- In8S in I4/mmm, no. 139: DFT-r2SCAN net magnetic moment 0.00 μB/formula unit
- CoRu3Si4 in Pm: DFT (LDA) M_tot 0.30 μB per formula unit
- chromium tantalate in I4_1md, no. 109: r²SCAN+rVV10 magnetic moment per formula unit 0.00 μB
- BaSi5PN9 in Pmn2_1, no. 31: DFT-r2SCAN magnetic moment 0.00 μB per formula unit